According to r2SCAN, Na5Nb2F13 (C2/m) has a Nb–F nearest-neighbor distance of 2.01 Å and a Na–F nearest-neighbor distance of 2.28 Å. At the r2SCAN level, the holmium aluminum silicide Ho<sub>2</sub>Al<sub>3</sub>Si<sub>2</sub> (C2/m) shows a nearest-neighbour Si–Si distance of 2.37 Å, an Al–Si nearest-neighbor distance of 2.60 Å and a Ho–Si nearest-neighbor distance of 2.86 Å. At the r2SCAN+U level, KZn2NpCl8 (R-3) shows a Zn–Cl nearest-neighbor distance of 2.18 Å, a Np–Cl nearest-neighbor distance of 2.77 Å and a K–Cl nearest-neighbor distance of 3.69 Å. At the r2SCAN level, the aluminum tantalum nitride AlTa<sub>7</sub>N<sub>8</sub> (Fm-3m) shows an Al–N nearest-neighbor distance of 1.99 Å and a Ta–N nearest-neighbor distance of 2.18 Å. At the r2SCAN+rVV10 level, C6H20N2S6 (P2/c) shows a H–N nearest-neighbor distance of 1.07 Å, a C–H nearest-neighbor distance of 1.09 Å and a nearest-neighbour S–S distance of 2.04 Å. At the r2SCAN level, cubic double perovskite Ba<sub>2</sub>MgOsO<sub>6</sub> shows an Os–O nearest-neighbor distance of 1.93 Å, a Mg–O nearest-neighbor distance of 2.11 Å and a Ba–O nearest-neighbor distance of 2.86 Å. According to r2SCAN+rVV10, the iron tantalum sulfide FeTa<sub>2</sub>S<sub>4</sub> (P-3m1) has a Fe–S nearest-neighbor distance of 2.45 Å and a Ta–S nearest-neighbor distance of 2.46 Å. At the r2SCAN level, Sr5LaMg6 (Immm) shows a La–Mg nearest-neighbor distance of 3.48 Å and a Sr–Mg nearest-neighbor distance of 3.55 Å.